Crystal & Symmetry & Case & Functional & Remark & Result \\
\hline
MoPt2-type Pt$_{2}$W & - & +3% biaxial strain parallel to (001), zero out-of-plane strain & EAM (force field) & - & minimum optical phonon frequency ω$_{min}$ at the Γ point (imaginary modes negative) 31.97 cm⁻¹ \\
Al$_{4}$Ga$_{3}$Sb$_{7}$ & I$\bar{4}$m2, no. 119 & - & GGA-PBEsol & - & minimum optical phonon frequency ω$_{min}$ at the Γ point (imaginary modes negative) 35.45 cm⁻¹ \\
ZnRhSc$_{2}$ & Fm$\bar{3}$m, no. 225 & - & GGA-PBEsol & - & minimum optical phonon frequency ω$_{min}$ at the Γ point (imaginary modes negative) 90.38 cm⁻¹ \\
MgInCu3Ag & R3m & - & PET-OMAD-S (machine-learned potential) & - & minimum optical phonon frequency ω$_{min}$ at the Γ point (imaginary modes negative) 45.60 cm⁻¹ \\
PtRhScCd & F$\bar{4}$3m, no. 216 & - & PET-MAD-S 1.6 (machine-learned potential) & - & minimum optical phonon frequency ω$_{min}$ at the Γ point (imaginary modes negative) 121.0 cm⁻¹ \\
L12 Ni$_{3}$Cr & Pm$\bar{3}$m, no. 221 & - & HSE & doubtful & minimum optical phonon frequency ω$_{min}$ at the Γ point (imaginary modes negative) 205.7 cm⁻¹ \\
Mg2In2O5 & R3m & +1.5% uniaxial strain along [0001] & GGA-PBEsol & - & minimum optical phonon frequency ω$_{min}$ at the Γ point (imaginary modes negative) 62.20 cm⁻¹; mean high-frequency relative permittivity 4.101; direction-averaged n(0) 2.025; signed birefringence (n$_{ε}$ − n$_{ω}$) -0.054 \\
ZnAg$_{2}$GeTe$_{4}$ & I$\bar{4}$, no. 82 & - & MACE-MPA-0 (machine-learned potential) & - & minimum optical phonon frequency ω$_{min}$ at the Γ point (imaginary modes negative) 31.18 cm⁻¹ \\
CoAu2CuSn2 & Immm & +1.5% uniaxial strain along [100], other dimensions held & GGA-PBEsol & not the ground state & minimum optical phonon frequency ω$_{min}$ at the Γ point (imaginary modes negative) 55.06 cm⁻¹ \\
Ga2Al2N3As & P3m1 & +2% biaxial strain in the (0001) plane & PET-MAD-S 1.6 (machine-learned potential) & - & minimum optical phonon frequency ω$_{min}$ at the Γ point (imaginary modes negative) 81.73 cm⁻¹ \\
PbGa$_{2}$Br$_{6}$ & R3, no. 146 & -4.5% biaxial strain parallel to (0001), zero out-of-plane strain & r²SCAN+D3(BJ) & - & minimum optical phonon frequency ω$_{min}$ at the Γ point (imaginary modes negative) 22.74 cm⁻¹ \\
IrCsTe$_{2}$ & P6$_{3}$/mmc, no. 194 & - & HSE & - & minimum optical phonon frequency ω$_{min}$ at the Γ point (imaginary modes negative) 24.57 cm⁻¹ \\
ZrNa$_{2}$Li$_{2}$S$_{3}$Se & P1, no. 1 & - & r²SCAN & - & minimum optical phonon frequency ω$_{min}$ at the Γ point (imaginary modes negative) 49.02 cm⁻¹; mean high-frequency relative permittivity 3.585; direction-averaged n(0) 1.893 \\
AlGa$_{4}$AgSe$_{8}$ & P$\bar{4}$2m, no. 111 & - & LDA & - & minimum optical phonon frequency ω$_{min}$ at the Γ point (imaginary modes negative) 41.72 cm⁻¹ \\
Cr$_{3}$VB$_{2}$ & Fmm2, no. 42 & uniaxial ε_[001] = +1.6%, ε$_{⊥}$ = 0 & PET-OMat-S (machine-learned potential) & - & minimum optical phonon frequency ω$_{min}$ at the Γ point (imaginary modes negative) -169.8 cm⁻¹ \\
ordered SnS$_{0.8}$Se$_{0.2}$ & R$\bar{3}$m, no. 166 & lattice fixed to that of Pb$_{5}$S$_{4}$Se & r²SCAN & - & minimum optical phonon frequency ω$_{min}$ at the Γ point (imaginary modes negative) -110.5 cm⁻¹ \\
SrInN & P4/nmm & - & GGA-PBEsol & - & minimum optical phonon frequency ω$_{min}$ at the Γ point (imaginary modes negative) 86.99 cm⁻¹ \\
ordered InP$_{0.75}$Sb$_{0.25}$ & P$\bar{4}$3m, no. 215 & - & PET-OMat-S+D3(BJ) (machine-learned potential) & - & minimum optical phonon frequency ω$_{min}$ at the Γ point (imaginary modes negative) 52.29 cm⁻¹; isotropic average of the lattice thermal conductivity tensor at 300 K 15.45 W m-1 K-1; mean κ$_{lat}$ of the monoisotopic crystal at T = 300 K 15.51 W m-1 K-1 \\
InMg$_{2}$ & Immm, no. 71 & - & HSE & - & minimum optical phonon frequency ω$_{min}$ at the Γ point (imaginary modes negative) 97.67 cm⁻¹ \\
Ge$_{2}$Sn$_{4}$Se$_{5}$Te & P3m1, no. 156 & (11$\bar{2}$0) in-plane biaxial strain of -1% & r²SCAN & - & minimum optical phonon frequency ω$_{min}$ at the Γ point (imaginary modes negative) 24.30 cm⁻¹ \\
Cd3Sb2 & P-3m1 & - & GGA-PBEsol & - & minimum optical phonon frequency ω$_{min}$ at the Γ point (imaginary modes negative) 42.43 cm⁻¹ \\
Ga$_{2}$ZnCu$_{3}$ & P4/mmm, no. 123 & lattice fixed to that of Ir$_{3}$ZnGa$_{2}$ & r²SCAN & - & minimum optical phonon frequency ω$_{min}$ at the Γ point (imaginary modes negative) 65.72 cm⁻¹ \\
MgPd$_{2}$Zr & Fm$\bar{3}$m, no. 225 & - & PET-OMat-S (machine-learned potential) & - & minimum optical phonon frequency ω$_{min}$ at the Γ point (imaginary modes negative) 75.07 cm⁻¹ \\
HgCdSeTe & Pm, no. 6 & uniaxially strained by -0.8% along [001] & GGA-PBEsol & - & minimum optical phonon frequency ω$_{min}$ at the Γ point (imaginary modes negative) 20.22 cm⁻¹ \\
Mn$_{4}$MoV$_{5}$ & P4/mmm, no. 123 & - & PET-OMat-S (machine-learned potential) & - & minimum optical phonon frequency ω$_{min}$ at the Γ point (imaginary modes negative) 71.36 cm⁻¹ \\
PdTiGeSi & Pmn2$_{1}$, no. 31 & - & GGA-PBEsol & - & minimum optical phonon frequency ω$_{min}$ at the Γ point (imaginary modes negative) 105.9 cm⁻¹ \\
NaGaAs & C2/m & -1% biaxial strain in the (001) plane & PET-OMat-S (machine-learned potential) & - & minimum optical phonon frequency ω$_{min}$ at the Γ point (imaginary modes negative) 78.20 cm⁻¹ \\
Pb$_{4}$CdZnSr$_{4}$O$_{2}$S$_{12}$ & P$\bar{4}$, no. 81 & - & MACE-MPA-0 (machine-learned potential) & - & minimum optical phonon frequency ω$_{min}$ at the Γ point (imaginary modes negative) 29.94 cm⁻¹ \\
V$_{6}$CN$_{5}$ & P$\bar{3}$m1, no. 164 & - & PET-OMat-S (machine-learned potential) & - & minimum optical phonon frequency ω$_{min}$ at the Γ point (imaginary modes negative) 105.0 cm⁻¹ \\
Ca$_{3}$S$_{2}$Te & P$\bar{3}$m1, no. 164 & (0001) in-plane biaxial strain of -2.25% & PET-OMat-S (machine-learned potential) & - & minimum optical phonon frequency ω$_{min}$ at the Γ point (imaginary modes negative) 90.93 cm⁻¹; isotropic average of the lattice thermal conductivity tensor at 300 K 5.674 W m-1 K-1; κ$_{L}$ perpendicular to c at 300 K 6.226 W m-1 K-1; lattice thermal conductivity in the c direction at 300 K 4.569 W m-1 K-1; mean κ$_{lat}$ of the monoisotopic crystal at T = 300 K 5.851 W m-1 K-1 \\
ZrKNO$_{5}$ & C2/c, no. 15 & - & SevenNet-l3i5 (machine-learned potential) & - & minimum optical phonon frequency ω$_{min}$ at the Γ point (imaginary modes negative) -210.6 cm⁻¹ \\
Hf2RhPt3 & P4mm & - & r²SCAN & - & minimum optical phonon frequency ω$_{min}$ at the Γ point (imaginary modes negative) 61.04 cm⁻¹ \\